1. Ca2LaIr9 (R-3m, rhombohedral): DFT (r2SCAN) zz component of the Ca electric-field-gradient tensor in its principal axis system 0.61 ×10²¹ V/m², (Vxx − Vyy)/Vzz at the Ca site 0.00, abs(CQ) for Ca 0.599 MHz, highest NQR transition frequency for Ca 0.128 MHz, zz component of the La electric-field-gradient tensor in its principal axis system 12.7 ×10²¹ V/m², (Vxx − Vyy)/Vzz at the La site 0.00
2. Mn3CoRh12 (P4/mmm): DFT (r2SCAN) zz component of the Co electric-field-gradient tensor in its principal axis system 3.30 ×10²¹ V/m², (Vxx − Vyy)/Vzz at the Co site 0.00, abs(CQ) for Co 33.5 MHz, highest NQR transition frequency for Co 7.18 MHz